DFT results

YN [Cmcm, orthorhombic] by PBE -> total spin moment per formula unit 0.00 μB
Pb2ZrO4 [P42/mbc, tetragonal] by r²SCAN -> total spin moment per formula unit 0.00 μB
Li2CrOBr5 [Cm, monoclinic] by r2SCAN+rVV10 (remark: another spin order may be lower) -> total spin moment per formula unit 1.00 μB
Mn3Fe2Pt [P3m1, trigonal] by PBEsol (remark: not the ground state; doubtful) -> total spin moment per formula unit 2.41 μB
Ni2PtGa3 [Cmmm, orthorhombic] by PBEsol -> total spin moment per formula unit 0.00 μB
Cu3O2 [R-3m] by r²SCAN -> total spin moment per formula unit 0.95 μB
MgRh2Si [Fm-3m, cubic] by r²SCAN -> total spin moment per formula unit 0.00 μB
BaNp(PO4)2 [C2/c, monoclinic] by r2SCAN+U -> total spin moment per formula unit 0.00 μB
Sr4As2O [I4/mmm, tetragonal] by r2SCANh -> total spin moment per formula unit 0.00 μB
AlTi3N5 [Pbam, orthorhombic] by r²SCAN -> total spin moment per formula unit 0.00 μB
MnFe4Zn [P-3m1] by r²SCAN -> total spin moment per formula unit 13.67 μB
Li3MnFe2O6 [C2/m, monoclinic] by PBE+U -> total spin moment per formula unit 0.00 μB
LiMnAs [P4/nmm, tetragonal] by revTPSS (remark: not the ground state) -> total spin moment per formula unit 2.94 μB
NiIrSi4 [Aea2, orthorhombic] by r²SCAN -> total spin moment per formula unit 0.00 μB
SrCuSF [P4/nmm, tetragonal] by r2SCAN+rVV10 -> total spin moment per formula unit 0.00 μB
SrZn(CO3)2 [I-42d, tetragonal] by r²SCAN -> total spin moment per formula unit 0.00 μB
Na2NiHfO4 [P2/m, monoclinic] by r2SCAN+U -> total spin moment per formula unit 0.00 μB
corundum V2O3 [R-3c] by PBEsol+U (remark: doubtful: the result may owe much to the strain of another method's geometry; other calculations of this phase find no net moment) -> total spin moment per formula unit 4.0 μB
W2Mo3 [I4/mmm] by r²SCAN -> total spin moment per formula unit 0.00 μB
2H-AgAlO2 by r2SCAN+U -> total spin moment per formula unit 0.00 μB
W3MoC4 [Fmm2, orthorhombic] by r²SCAN -> total spin moment per formula unit 0.00 μB
Ba2HgGe [Fm-3m, cubic] by r2SCAN+rVV10 -> total spin moment per formula unit 0.00 μB
Lu12FeNi2Ga2 [I4/mmm, tetragonal] by PBE -> total spin moment per formula unit 0.00 μB
La3Cu2Sn2 [Immm, orthorhombic] by r2SCAN+D3(BJ)-ATM -> total spin moment per formula unit 0.83 μB
Sr3OsN3 [P63/m, hexagonal] by r²SCAN -> total spin moment per formula unit 0.00 μB
La5GaSn2 [I4/mcm, tetragonal] by r²SCAN -> total spin moment per formula unit 2.70 μB
Sr2Pd3 [P63/mmc] by r²SCAN -> total spin moment per formula unit 0.00 μB
CuCd(SeO3)2 [P21/c, monoclinic] by optB86b-vdW (remark: in its own antiferromagnetic order) -> total spin moment per formula unit 0.00 μB
LaY2IrO7 [Cmcm] by r2SCAN+rVV10 (remark: another spin order may be lower) -> total spin moment per formula unit 2.00 μB
RbNaPtP2 [Cmcm] by PBE -> total spin moment per formula unit 0.00 μB
KEuNi2As2 [P-3m1, trigonal] by PBEsol (remark: another spin order may be lower) -> total spin moment per formula unit 5.78 μB
RbSrF3 [R-3, rhombohedral] by r²SCAN -> total spin moment per formula unit 0.00 μB